| formula | symmetry | system | theory | remark | result | experiment |
|---|---|---|---|---|---|---|
| Pt | Fm-3m | - | optB86b-vdW | - | density of electronic states g(E) within roughly 0.2 eV on either side of the Fermi level 1.859 states/eV per atom; mean carrier speed at the Fermi energy 4.132 10⁵ m/s; free-carrier plasma energy averaged over all directions 8.628 eV; orientation-averaged ρλ product 3.541 10⁻¹⁶ Ω m² | plasma energy = 6.6 eV (300 K, infrared Drude fit) |
| Ta2WNb | F-43m | - | PBEsol | - | density of electronic states g(E) within roughly 0.2 eV on either side of the Fermi level 1.021 states/eV per atom; mean carrier speed at the Fermi energy 6.335 10⁵ m/s; Hill shear modulus 71.64 GPa; Hill Young's modulus EH 194.7 GPa; elastic stiffness c11 335.8 GPa; elastic stiffness c12 177.4 GPa | - |
| AsCu3S3Se | #8 | -2.25% biaxial strain parallel to (010) | PBEsol | - | density of electronic states g(E) within roughly 0.2 eV on either side of the Fermi level 0.233 states/eV per atom; energy difference ΔE with respect to the unstrained lattice 8.169 meV atom⁻¹; ⟨σ∥⟩ (tension positive) -2.974 GPa | - |
| AlAsGaN | #156 | under 6 GPa pressure | HSE06 | - | density of electronic states g(E) within roughly 0.2 eV on either side of the Fermi level 0.090 states/eV per atom | - |
| Co2Al3 | I4/mmm | - | TM | - | density of electronic states g(E) within roughly 0.2 eV on either side of the Fermi level 0.272 states/eV per atom; DOS spin polarization near EF 63.08 %; highest spin magnetic moment among all atomic sites 0.633 μB | - |
| CMo4NSi2 | #164 | - | HISS | - | density of electronic states g(E) within roughly 0.2 eV on either side of the Fermi level 0.586 states/eV per atom | - |
| CoPbTi2 | #216 | using the Ti2CoAl cell parameters | WC | - | density of electronic states g(E) within roughly 0.2 eV on either side of the Fermi level 0.610 states/eV per atom; mean carrier speed at the Fermi energy 1.625 10⁵ m/s; DOS spin polarization near EF -10.02 %; highest spin magnetic moment among all atomic sites 1.078 μB | - |
| iridium diboride | #59 | under 10 GPa pressure | WC | - | density of electronic states g(E) within roughly 0.2 eV on either side of the Fermi level 0.264 states/eV per atom | - |
| ordered MnFeHf0.5Zr0.5Si2 | #21 | sheared by +1.8% between the [010] and [001] axes | HSE06 | - | density of electronic states g(E) within roughly 0.2 eV on either side of the Fermi level 0.282 states/eV per atom; DOS spin polarization near EF -17.69 %; highest spin magnetic moment among all atomic sites 3.591 μB; energy difference ΔE with respect to the unstrained lattice 1.356 meV atom⁻¹; shear stress component 1.623 GPa | - |
| AlCuIr | #74 | - | PBEsol | - | density of electronic states g(E) within roughly 0.2 eV on either side of the Fermi level 0.437 states/eV per atom | - |
| IrCu6 | R-3m | -1% uniaxial strain along [0001] | r2SCAN | - | density of electronic states g(E) within roughly 0.2 eV on either side of the Fermi level 0.383 states/eV per atom; energy difference ΔE with respect to the unstrained lattice 1.238 meV atom⁻¹; uniaxial stress (+ tensile, − compressive) -3.028 GPa | - |
| TiRu2RhAl2 | Cmmm | - | r²SCAN+SOC | - | density of electronic states g(E) within roughly 0.2 eV on either side of the Fermi level 0.343 states/eV per atom | - |
| NbMoN2 | Pmc21 | - | AM05 | - | density of electronic states g(E) within roughly 0.2 eV on either side of the Fermi level 0.393 states/eV per atom | - |
| ordered Rb0.5Na0.5GaSi | #99 | - | PBEsol | doubtful | density of electronic states g(E) within roughly 0.2 eV on either side of the Fermi level 0.140 states/eV per atom | - |
| Sc3SeTe2 | #164 | - | r2SCAN | - | density of electronic states g(E) within roughly 0.2 eV on either side of the Fermi level 0.780 states/eV per atom | - |
| As2Pd2Sr | #139 | using the SrCo2As2 cell parameters | HSE06 | doubtful: it relaxed to a cell whose proportions differ from the given one's by over 8% | density of electronic states g(E) within roughly 0.2 eV on either side of the Fermi level 0.301 states/eV per atom | - |
| Ca2LiPd2 | #71 | - | HISS | - | density of electronic states g(E) within roughly 0.2 eV on either side of the Fermi level 0.308 states/eV per atom | - |
| CrMn2Ni | #225 | - | r2SCAN | doubtful: the run may have ended in a false, metastable or unconverged electronic or spin state | density of electronic states g(E) within roughly 0.2 eV on either side of the Fermi level 0.445 states/eV per atom; DOS spin polarization near EF 75.34 %; highest spin magnetic moment among all atomic sites 3.907 μB | - |
| sodium ozonide | #44 | - | MS0 | - | density of electronic states g(E) within roughly 0.2 eV on either side of the Fermi level 0.355 states/eV per atom; mean carrier speed at the Fermi energy 2.113 10⁵ m/s | - |
| In2TeS | P4/mmm | - | AM05 | - | density of electronic states g(E) within roughly 0.2 eV on either side of the Fermi level 0.377 states/eV per atom; mean carrier speed at the Fermi energy 8.861 10⁵ m/s | - |
| Ti5MoCu4 | P4/mmm | - | vdW-DF-C09 | - | density of electronic states g(E) within roughly 0.2 eV on either side of the Fermi level 1.113 states/eV per atom; DOS spin polarization near EF 1.88 %; highest spin magnetic moment among all atomic sites 0.608 μB | - |
| AuF6MgNa | #149 | - | LDA | doubtful: a missing or small moment may come from starting with too little spin, or none | density of electronic states g(E) within roughly 0.2 eV on either side of the Fermi level 1.039 states/eV per atom | - |
| MoSi2-type PdTi2 | - | - | PBEsol | - | density of electronic states g(E) within roughly 0.2 eV on either side of the Fermi level 0.620 states/eV per atom; mean carrier speed at the Fermi energy 4.239 10⁵ m/s; Hill shear modulus 68.45 GPa; Hill Young's modulus EH 179.1 GPa; elastic stiffness c11 238.4 GPa; elastic stiffness c12 110.9 GPa | - |
| CHf2Si | #194 | - | MS2 | - | density of electronic states g(E) within roughly 0.2 eV on either side of the Fermi level 0.302 states/eV per atom | - |